Calculated properties

As3BiLu6Sb2 in C2/m, No. 12 by SevenNet-0 (machine-learned potential) → bulk modulus 69 GPa